First-principles data

Ta4GeB (P4/mcc, no. 124) by r2SCAN → interband part of Im ε(ω) at a photon energy of 3 eV 18, interband part of Im ε(ω) at a photon energy of 5 eV 11
germanium dioxide (110) (rutile structure) covered by titanium aluminide (101) by r2SCAN+rVV10 → interface spacing 1.74 Å
tristrontium dibismuthide (P-3m1, no. 164) by HSE06 → calculated minimum vertical band gap 0.636 eV
HfZrC (P3m1) by r2SCAN → average interband contribution to Im(ε) in the 800–2500 nm range 23
ZnCuScMg (P-43m, no. 215) by r2SCAN → volume 17.0 Å³ per atom
Y4Sb2S3 (P-3m1, no. 164) by rVV10 → volume 27.8 Å³ per atom
InNa5O4 (C2/m, no. 12) by PBEsol → formation enthalpy -1.33 eV/atom
HfYCa2As4 (P2/m, no. 10) by r2SCAN → interband part of Im ε(ω) at a photon energy of 0.5 eV 11, interband part of Im ε(ω) at a photon energy of 0.75 eV 18, interband part of Im ε(ω) at a photon energy of 1 eV 9.0, interband part of Im ε(ω) at a photon energy of 1.25 eV 10, interband part of Im ε(ω) at a photon energy of 1.5 eV 12, interband part of Im ε(ω) at a photon energy of 2 eV 9.5
HgPb7Te8 (Pmmm, no. 47) by GFN1-xTB (tight binding) → wavenumber of the lowest-lying optical phonon at the Brillouin zone centre (negative if imaginary) 20.67 cm⁻¹
YCuSbO (P4/nmm) by r2SCAN → wavelength at the reflectance minimum 600 nm, R_min at the reflectivity dip 12 %
YNaGe2O6 (C2/c, no. 15) by r2SCAN → ⟨q_Bader⟩(Na) 0.90 e, ⟨q_Bader⟩(Y) 2.28 e, ⟨q_Bader⟩(Ge) 2.49 e, ⟨q_Bader⟩(O) -1.36 e
TiK3Br7 (Cm, no. 8) by r2SCAN+rVV10 → m_e* 7.50 m_e
wurtzite aluminum nitride, complex of a H interstitial defect and a C-on-N substitution by HSE06 (remark: C_N–H_i(+4) may not be converged; shallow levels aren't counted) → highest stable charge state 4 e
Sc2S3 (C2/m), -2.25% uniaxial strain along [010], other dimensions held by TASK → calculated minimum vertical band gap 2.079 eV; vs experimental value: unstrained Sc2S3 (Fddd): band gap = 2.8 eV
Fe5V4Ta (P4/mmm, no. 123) by r2SCAN → ⟨q_Bader⟩(Ta) 0.69 e, ⟨q_Bader⟩(V) 0.81 e, ⟨q_Bader⟩(Fe) -0.79 e
delafossite CuAlO2 (R-3m), +0.5% biaxial strain in the (10-10) plane by r2SCAN → energy difference ΔE with respect to the unstrained lattice 0.678 meV per atom, average of the two in-plane principal stresses (tension taken as positive) 2.503 GPa